According to r²SCAN, Sr3Ni2Cu4P6 (No. 71) has an average Bader charge of Sr of 1.41 e, an average Bader charge of Ni of 0.10 e, an average Bader charge of Cu of 0.20 e and an average Bader charge of P of -0.87 e.
According to r2SCAN+U, Rb2LiVCl6 (No. 12) has an average Bader charge of Rb of 0.89 e, an average Bader charge of Li of 0.91 e, an average Bader charge of V of 1.79 e and an average Bader charge of Cl of -0.75 e.
At the r2SCAN+rVV10 level, C14H8AsF8N3S (No. 15) shows an average Bader charge of C of 0.24 e, an average Bader charge of H of 0.12 e, an average Bader charge of As of 3.26 e, an average Bader charge of N of -1.33 e, an average Bader charge of S of 2.01 e and an average Bader charge of F of -0.70 e.
At the r2SCAN+U level, SrFe2O4 (No. 11) shows an average Bader charge of Sr of 1.60 e, an average Bader charge of Fe of 1.88 e and an average Bader charge of O of -1.34 e.
At the r²SCAN level, TaNb6Ge (No. 166) shows an average Bader charge of Ta of -0.12 e, an average Bader charge of Nb of 0.20 e and an average Bader charge of Ge of -1.06 e.
At the r²SCAN level, Ca2Pd3AuSi4 (No. 115) shows an average Bader charge of Ca of 1.43 e, an average Bader charge of Pd of -0.77 e, an average Bader charge of Au of -1.04 e and an average Bader charge of Si of 0.12 e.
According to r²SCAN, MgMnAu2 (No. 123) has an average Bader charge of Mg of 1.62 e, an average Bader charge of Mn of 0.98 e and an average Bader charge of Au of -1.30 e.
According to r²SCAN, SrNiAs2 (No. 63) has an average Bader charge of Sr of 1.41 e, an average Bader charge of Ni of -0.06 e and an average Bader charge of As of -0.67 e.